First-principles data

Calculations on Au3Ag2 (space group No. 139) with mBEEF (remark: doubtful: it includes the strain energy of another functional's geometry) yield an energy of formation of -0.07 eV per atom.

With r2SCAN meta-GGA, we obtain for HfPd14Cu (space group No. 123) a width of hyperbolic range of 0.00 eV and a mean interband ε2 from 800 to 2500 nm of 55.

With r2SCAN+U shifted to the HSE06 gap, we obtain for In3VO6 (space group R-3) a refractive index at 589 nm (across c) of 2.14 and a refractive index at 589 nm (along c) of 2.07.

Calculations on TaV2Pd8 (space group C2/m) with r2SCAN meta-GGA yield an energy of formation of -0.33 eV per atom.

Calculations on COS (space group No. 160) with HSE06+D3 yield a lowest optical phonon at the zone centre (negative if imaginary) of 88.83 cm⁻¹.

With r2SCAN+rVV10, we obtain for UAsTe (space group No. 129) a site moments (U) of 2.39 μB, a site moments (As) of -0.05 μB and a site moments (Te) of -0.08 μB. Experiment gives UAsTe (UGeTe type, I4/mmm) an ordered moment of 1.6 μB (for U).

Calculations on Ca3Cu2Ga4 (space group No. 12) with r2SCAN meta-GGA yield a volume of 20.4 Å³ per atom.

With SevenNet-0 (machine-learned potential), we obtain for CuAuAgIn (space group Pmm2) a volume of 17.5 Å³ per atom.

Calculations on Hf3Sc3CoSb2 (space group No. 189) with DFT (PBEsol) yield an elastic constant C33 of 127.8 GPa, an elastic constant C44 of 69.42 GPa, a Poisson's ratio (Hill average) of 0.285, a longitudinal speed of sound in a polycrystal of 4.387 km/s, a transverse speed of sound in a polycrystal of 2.406 km/s and an elastic Debye temperature of 291.4 K.

Calculations on K3Na2IrO6 (space group No. 12) with r2SCAN meta-GGA yield a net moment of 0.17 μB per atom.

With HSE06 hybrid DFT, we obtain for the Cr_Al defect in rock salt AlN (1 of 27 replaced) (remark: doubtful: it includes the strain energy of another functional's geometry) a substitution energy of 1.24 eV.

With LAK, we obtain for KNaCdSnS4 (space group No. 82) a hole mass (harmonic mean over directions) of 0.999 m_e.

Calculations on WMoTe4 (space group P-6m2) with r2SCAN+rVV10 shifted to the HSE06 gap yield a computed onset above band gap of 0.21 eV, an onset of direct absorption at 10 per μm of 1.55 eV, a direct absorption at 589 nm of 28 per μm and an efficiency of an ideal solar cell 0.5 μm thick by direct absorption of 28.1 %.

With r2SCAN with HSE06 band edges, we obtain for the N_As defect in wurtzite AlAs (space group No. 186) a unpaired electrons (charge 0) of 0.00 and a unpaired electrons (charge -1) of 1.

Calculations on RuTa4S8 (space group No. 194) with r2SCAN meta-GGA yield a volume of 17.6 Å³ per atom.

Calculations on Cu2As2O7 (space group No. 15) with r2SCAN+D3(BJ) (remark: not the ground state) yield a largest spin moment on one atom of 0.732 μB.